DFT results

r²SCAN gives CaPb(BO3)2 (R-3) an in-plane (ab) electron effective mass of 0.75 m0 and a me* along c of 3.7 m0.
r²SCAN gives SrGeV2O8 (C2/c) an electron effective mass along b of 1.8 m0, an effective mass mn* for electrons 5° away from the c axis of 4.9 m0 and a me* (5° from a*) of 24 m0.
r2SCAN+rVV10 gives BaCuSbSe3 (P21/m) an electron effective mass along b of 0.15 m0, a me* (7° from a*) of 0.41 m0 and an effective mass mn* for electrons 7° away from the c axis of 4.9 m0.
r2SCAN+U predicts that Li5Ni3Co2O10 (P-1) has an effective mass of electrons at an angle of 21° to [110] of 1.1 m0 and an effective mass of electrons at an angle of 8° to [101] of 5.2 m0.
r2SCAN+U gives Y2MnGe4O12 (Cmme) a me* along c of 0.42 m0, a me*[100] of 0.42 m0 and an electron effective mass along b of 0.43 m0.
r²SCAN predicts that Li2Zr(PO4)2 (P-3) has an in-plane (ab) electron effective mass of 5.8 m0.
r2SCAN+rVV10 gives Ca4Te3S (P2/c) an effective mass of electrons at an angle of 3° to [101] of 0.37 m0, an electron effective mass along b of 0.39 m0 and an effective mass of electrons at an angle of 3° to [10−1] of 0.41 m0.
r2SCAN+rVV10 predicts that FrAmI3 (Cmcm) has a me*[100] of 0.24 m0, an electron effective mass along b of 0.81 m0 and a me* along c of 2.0 m0.
r2SCAN+U+rVV10 gives Ni-struvite (NH4NiPO4·6H2O) an electron effective mass along b of 48 m0.
r2SCAN+rVV10 predicts that CaCm2Te4 (P2/m) has an electron effective mass along b of 0.31 m0, an electron effective mass along [101] of 0.32 m0 and an electron effective mass along [10−1] of 2.5 m0.
r²SCAN gives Ba2PrSbO6 (R-3) an in-plane (ab) electron effective mass of 0.51 m0 and a me* along c of 0.54 m0.
r2SCAN+rVV10 gives RbCaSbBr6 (P312) an in-plane (ab) electron effective mass of 1.3 m0 and a me* along c of 0.85 m0.
r2SCAN+rVV10 gives C18H14N2O2S2 (P21/c) an electron effective mass me* at 3° from a of 3.7 m0 and an effective electron mass at 3° to the ab-plane normal of 18 m0.
r2SCAN+rVV10 predicts that NaAgCa2Br6 (R3) has an in-plane (ab) electron effective mass of 0.39 m0 and a me* along c of 0.40 m0.
r²SCAN predicts that Ba7Nb3O15 (P1) has a me*[100] of 3.5 m0.
r2SCAN+rVV10 predicts that Tl2PbAuBr6 (P-1) has an electron effective mass along [1−10] of 0.52 m0 and an effective mass of electrons at an angle of 5° to [110] of 2.2 m0.
r²SCAN predicts that KSbP2S6 (P21) has an electron effective mass along b of 1.5 m0, a me* (15° from a*) of 9.2 m0 and an effective mass mn* for electrons 15° away from the c axis of 17 m0.
r²SCAN gives Ag2BiScS4 (P2/m) an effective electron mass at 18° to the ab-plane normal of 0.27 m0, an electron effective mass along b of 0.28 m0 and an electron effective mass me* at 18° from a of 0.31 m0.
r²SCAN gives CsTl2F7 (Cmmm) a me*[100] of 0.37 m0, a me* along c of 0.45 m0 and an electron effective mass along b of 0.50 m0.
r2SCAN+rVV10 predicts that Ra2SbI (R-3m) has an in-plane (ab) electron effective mass of 0.43 m0 and a me* along c of 0.41 m0.
r²SCAN predicts that Na2Mn(NH2)4 (P21/c) has an effective electron mass at 4° to the ab-plane normal of 0.42 m0, an electron effective mass along b of 0.45 m0 and an electron effective mass me* at 4° from a of 0.51 m0.
r²SCAN gives CaBeAsF (P4/nmm) an in-plane (ab) electron effective mass of 0.29 m0 and a me* along c of 2.5 m0.
r²SCAN gives SrLaMgNbO6 (I-4) an in-plane (ab) electron effective mass of 2.5 m0 and a me* along c of 1.2 m0.
r2SCAN+rVV10 gives RaYCuSe3 (Cmcm) a me*[100] of 0.34 m0, an electron effective mass along b of 0.71 m0 and a me* along c of 0.87 m0.
r2SCAN+rVV10 gives CdZnSe2 (I-42d) an in-plane (ab) electron effective mass of 0.12 m0 and a me* along c of 0.12 m0.
r2SCAN+rVV10 gives KCaCdBr5 (C2/c) an electron effective mass along b of 0.41 m0, an effective electron mass at 16° to the ab-plane normal of 0.42 m0 and an electron effective mass me* at 16° from a of 0.48 m0.
r²SCAN predicts that Ba2NF (R3m) has an in-plane (ab) electron effective mass of 0.68 m0 and a me* along c of 0.84 m0.
r2SCAN+rVV10 gives KSr2Cd2Sb3 (Pnma) an electron effective mass along b of 0.12 m0, a me* along c of 0.49 m0 and a me*[100] of 0.79 m0.
r²SCAN gives RbNa3(NO3)4 (R32) an in-plane (ab) electron effective mass of 2.1 m0 and a me* along c of 5.4 m0.
r²SCAN predicts that Rb4MgCdPb2 (C2/m) has an effective mass mn* for electrons 13° away from the c axis of 0.16 m0, an electron effective mass along b of 0.20 m0 and a me* (13° from a*) of 0.39 m0.
r²SCAN predicts that X1-Ho2SiO5 has an effective mass of electrons at an angle of 10° to [101] of 0.62 m0, an effective mass of electrons at an angle of 8° to [10−1] of 0.72 m0 and an electron effective mass along b of 0.79 m0.
r²SCAN predicts that Ba3CaRhO6 (R-3c) has an in-plane (ab) electron effective mass of 4.7 m0 and a me* along c of 8.0 m0.